{"compound": "gallium selenide (GaSe₂)", "space_group": "P1", "system": "at T = 300 K", "method": "r2SCAN+rVV10", "median speed of the phonons responsible for heat conduction along the easiest heat-flow direction [km/s]": 1.6, "median phonon lifetime (heat-carrying modes, κ_max direction) [ps]": 15}
{"compound": "AlWO4", "space_group": "C2/m", "system": "at 600 K", "method": "r2SCAN+U", "median speed of the phonons responsible for heat conduction along the easiest heat-flow direction [km/s]": 3.4, "median phonon lifetime (heat-carrying modes, κ_max direction) [ps]": 4.9}
{"compound": "silver nickel palladium oxide (AgNiPd₂O₆)", "space_group": "C2/m", "system": "at T = 300 K", "method": "r2SCAN+U", "median vg of heat-carrying phonons along the direction of lowest κ [km/s]": 1.6, "median phonon scattering time for heat-carrying modes in the direction of poorest heat conduction [ps]": 9.1}
{"compound": "K₂SiP₂", "space_group": "Ibam", "system": "at T = 300 K", "method": "r2SCAN+rVV10", "median vg of heat-carrying phonons along the direction of lowest κ [km/s]": 1.6, "median phonon scattering time for heat-carrying modes in the direction of poorest heat conduction [ps]": 4.7}
{"compound": "calcium manganese chloride (CaMn₃Cl₈)", "space_group": "R3̄m", "system": "at T = 300 K", "method": "r2SCAN+U+rVV10", "median vg of heat-carrying phonons along the direction of lowest κ [km/s]": 1.4, "median phonon scattering time for heat-carrying modes in the direction of poorest heat conduction [ps]": 13}
{"compound": "cobalt manganese oxide (CoMn₅O₁₂)", "space_group": "C2/m", "system": "at T = 300 K", "method": "r2SCAN+U+rVV10", "median vg of heat-carrying phonons along the direction of lowest κ [km/s]": 1.8, "median phonon scattering time for heat-carrying modes in the direction of poorest heat conduction [ps]": 29}
{"compound": "La₃WO₆Cl₃", "space_group": "P6₃/m", "system": "at T = 600 K", "method": "DFT-r2SCAN", "median vg of heat-carrying phonons along the direction of lowest κ [km/s]": 1.9, "median phonon scattering time for heat-carrying modes in the direction of poorest heat conduction [ps]": 5.7}
{"compound": "beta-divanadium pentoxide", "system": "at T = 300 K", "method": "r2SCAN+rVV10", "median speed of the phonons responsible for heat conduction along the easiest heat-flow direction [km/s]": 3.3, "median phonon lifetime (heat-carrying modes, κ_max direction) [ps]": 3.6}
{"compound": "Ti6O11(OH)2", "space_group": "C2/m", "system": "at 300 K", "method": "DFT-r2SCAN", "median speed of the phonons responsible for heat conduction along the easiest heat-flow direction [km/s]": 2.9, "median phonon lifetime (heat-carrying modes, κ_max direction) [ps]": 6.3}
{"compound": "Fe(PO4)F", "space_group": "C2/c", "system": "at 600 K", "method": "r2SCAN+U", "median speed of the phonons responsible for heat conduction along the easiest heat-flow direction [km/s]": 2.7, "median phonon lifetime (heat-carrying modes, κ_max direction) [ps]": 1.9}
{"compound": "BaV4O9", "space_group": "P2/c", "system": "at 300 K", "method": "r2SCAN+U", "median vg of heat-carrying phonons along the direction of lowest κ [km/s]": 1.7, "median phonon scattering time for heat-carrying modes in the direction of poorest heat conduction [ps]": 15}
{"compound": "TeSe₂", "space_group": "C2", "system": "at T = 300 K", "method": "r2SCAN+rVV10", "median speed of the phonons responsible for heat conduction along the easiest heat-flow direction [km/s]": 1.6, "median phonon lifetime (heat-carrying modes, κ_max direction) [ps]": 11}